First-principles data

According to DFT-r2SCAN, the manganese germanide Mn4Ge (#87) has a cell volume V (Z = 2) of 142.3 Å³.
According to DFT-r2SCAN, Ac3Pt4Ga4 (Immm) has a conventional cell volume of 503.8 Å³ and a number of formula units Z of 2.
At the DFT-r2SCAN level, Heusler ZrCu2Al (Fm-3m) shows a unit cell volume (16 atoms) of 239.3 Å³ and a volume per atom of 14.96 Å³.
At the DFT-r2SCAN level, intermetallic La8RuRh2Pt (#10) shows a unit cell volume of 399.7 Å³ and a number of atoms in the cell of 12.
At the DFT-r2SCAN level, the rubidium gallium oxide Rb2Ga4O7 (#162) shows a unit cell volume of 160.9 Å³ and a number of atoms in the cell of 13.
At the DFT-PBEsol level, NaLiMnI3Br (P1) shows a unit-cell volume of 261.9 Å³, a number of atoms in the cell of 7 and a volume per atom of 37.42 Å³.
At the MS-PBEl level, AuAgMg4Ba2Si2 (#38) shows a cell volume V of 502.3 Å³ and a number of atoms in the cell of 20.
According to PET-OMat-S (machine-learned potential), intermetallic Nb6MoRu (#47) has a cell volume (Z = 1) of 139.0 Å³.
According to DFT-HSE06, intermetallic V6CuPd (#200) has a unit cell volume of 104.7 Å³, a number of atoms in the cell of 8 and a volume per atom of 13.08 Å³.
According to DFT-HSE06, NaLiSO4 (lithium sodium sulfate) (#82) has a volume of the unit cell of 173.7 Å³ and a number of atoms in the cell of 14.
At the DFT-r2SCAN level, Hf5CN4 (#166) shows a cell volume V (hexagonal axes, 30 atoms) of 353.4 Å³.
According to DFT-r2SCAN, the copper beryllium tin telluride Cu2BeSnTe4 (#121) has a cell volume of 432.5 Å³ and a number of atoms in the cell of 16.